DFT results

compound  symmetry  theory  formation energy [eV per atom]
LiCePu2S4  P2/m  DFT-r2SCAN  -2.10
monoclinic AlGaIn6N6Sb2  Cm  DFT-PBEsol  0.04
orthorhombic CsRb2CdF5  Immm  PET-MAD-S 1.6 (machine-learned potential)  -2.82
tetragonal AgInSiSe4  I-4  DFT-r2SCAN  -0.54
triclinic Zr6IrN  P-1  DFT-r2SCAN  -0.73
tetragonal LaPd2In2  I4/mmm  DFT-r2SCAN  -0.72
Rb2NaRhI4Br2  C2/m  DFT (LDA)  -1.32
monoclinic BaCuCrF7  C2  r²SCAN+U  -3.08
trigonal SrCu2CdSb2  P-3m1  PET-MAD-S 1.6 (machine-learned potential)  -0.36
tetragonal CeCr2Si2C  P4/mmm  DFT-r2SCAN  -0.44
orthorhombic ordered CaSe0.25Te0.75  Cmmm  DFT-PBEsol  -1.74
monoclinic CsInS2  C2/c  DFT-r2SCAN  -1.16